Simulation summary

Compound	Symmetry	System	Method	Remark	Result
LiNb2O5	Cmcm	compare: mixture	RPBE	-	RPBE equilibrium volume 13.11 Å^3/atom; energy of formation E_f at the RPBE level -2.402 eV per atom
Cd2N	Pbcn, #60	-	r²SCAN	-	N(E) within ~0.4 eV of EF 0.341 states/eV per atom
YbSnF6	R-3, #148	-	r²SCAN	-	per-atom electron population of the occupied Yb(5d) states 0.7; normalized first moment of the occupied Yb 5d projected density of states about EF -7.81 eV; per-atom electron population of the occupied Yb(4f) states 13.6; normalized first moment of the occupied Yb 4f projected density of states about EF -0.54 eV; per-atom electron population of the occupied Sn(5s) states 0.7; normalized first moment of the occupied Sn 5s projected density of states about EF -9.58 eV
beta-BiFeO3	Pnma	(010) surface, ending in half a plane of BiO over O, from the bulk band edges	r2SCAN+U	-	surface electron affinity χ 3.1 eV
Ta3Ru4Cu	Pmmm, #47	uniaxial [001] strain of +4.5%	GGA-PBEsol	-	frequency of the lowest Γ-point optical mode (negative values denote imaginary frequencies) 71.61 1/cm
AcSnH	Cmcm, #63	-	r²SCAN	-	nearest-neighbour bond length d(Ac–H) 2.63 Å; smallest tin–tin separation d_min 2.88 Å
Nb4V3Mn11	P-3m1, #164	-	r²SCAN	-	crystallographic density Dx 7.42 g cm⁻³; energy of cohesion 4.19 eV per atom; total density of states (TDOS) at EF 0.59 per eV per atom
Z-phase TaCrN	P4/nmm, #129	-	optB88-vdW	-	frequency of the lowest Γ-point optical mode (negative values denote imaginary frequencies) 107.0 1/cm
Ti4GaC2	P63/mmc, #194	-	r²SCAN	-	atomic volume 13 Å^3/atom
ScIn3O6	R3, #146	-	r²SCAN	-	crystallographic density Dx 6.451 g cm⁻³; mean distance to the closest neighbouring atom 2.104 Å; lattice constant a 5.459 Å; length of lattice vector c 14.52 Å; average Sc-site bond length (6 nearest neighbors) 2.134 Å
NiTa2O6	P321	-	r2SCAN+U and HSE06	signs depend on the cell's orientation	piezoelectric constant d11 0.3 pC/N; piezoelectric constant d14 6.0 pC/N
Na2CeCuCl8	P-1, #2	-	HSE	-	calculated energy band gap 2.4 eV